Calculations on La2Al4Si4ON (P4/mmm) with r²SCAN (remark: doubtful: it relaxed to a cell whose proportions differ from the given one's by over 8%) yield a conventional cell volume of 211.9 Å³, a number of atoms in the cell of 12 and a volume per atom of 17.66 Å³.